Computed values

Crystal  Space group  Case  Theory  Remark  Result
Ba3PdAs2  Pnma  -  r2SCAN+rVV10  -  b-axis hole effective mass 0.26 m₀; effective mass of holes in the c direction 2.2 m₀; hole effective mass along the a axis 2.9 m₀
Ca2Ge7O16  P-4b2  -  r2SCAN  -  ordinary index of refraction no (E ⊥ c) 1.817; index of refraction for c-polarized light 1.815
BaPd(SO4)2  C2/m  p-type carriers  HSE06 with spin–orbit coupling  The holes are so heavy that they may hop rather than move in bands, which the calculation assumes  (S²σ/τ)_max at T = 300 K 12 ×10¹⁰ W/(m K² s); (S²σ/τ)_max at T = 600 K 13 ×10¹⁰ W/(m K² s); (S²σ/τ)_max at T = 900 K 13 ×10¹⁰ W/(m K² s)
Ba2SnBi2  P4/mbm  neutral Sn vacancy, 30-atom cell, from the pure elements  HSE06  doubtful: it includes the strain energy of another functional's geometry  defect formation enthalpy ΔHf 0.13 eV
ScRh2Sb  Fm-3m  -  r2SCAN  -  number of electrons in occupied 3d states per Sc atom 1.8; normalized first moment of the occupied Sc 3d projected density of states about EF -3.03 eV; number of electrons in occupied 4d states per Rh atom 8.5; normalized first moment of the occupied Rh 4d projected density of states about EF -2.84 eV; number of electrons in occupied 5s states per Sb atom 1.5; normalized first moment of the occupied Sb 5s projected density of states about EF -11.14 eV
CuHf3N2  P63/mmc  -  r2SCAN  -  formation energy -1.23 eV/atom
MgGeP  P-3m1  -  r2SCAN  -  σ_abs/V for a small spherical nanoparticle in water at λ = 400–700 nm 5.1 μm²/μm³; σ_abs/V for a small spherical nanoparticle in water at λ = 700–1350 nm 5.0 μm²/μm³
Mn2FeIr2CoGa2  P-4m2  -  HSE06  -  net magnetization 1.55 Bohr magnetons per atom
SrTcO3  Cmc21  -  r2SCAN  -  calculated band-gap energy 1.50 eV
Ba2YNbO6  C2/m  -  r2SCAN  -  effective mass of holes at 2° to the c-axis 2.5 m₀; b-axis hole effective mass 2.5 m₀; m* of holes at 2° from the normal to (100) 3.1 m₀
amorphous Zr31Hf28Ta23Ti18 oxide  -  -  r2SCAN+rVV10  a learned potential made the glass  specific heat capacity in the harmonic approximation at 100 K 0.143 J/(g K); specific heat capacity in the harmonic approximation at 150 K 0.219 J/(g K); specific heat capacity in the harmonic approximation at 200 K 0.279 J/(g K); specific heat capacity in the harmonic approximation at 250 K 0.324 J/(g K); specific heat capacity in the harmonic approximation at 300 K 0.357 J/(g K); specific heat capacity in the harmonic approximation at 400 K 0.400 J/(g K)
Y3MgPd4  P4/mmm  -  r2SCAN  -  Mg-site Vzz 0.21 ×10²¹ V/m²; η of the EFG at Mg 0.00; Mg quadrupolar coupling magnitude 1.01 MHz; max. NQR freq. (Mg) 0.303 MHz; Pd-site Vzz 3.78 ×10²¹ V/m²; η of the EFG at Pd 0.98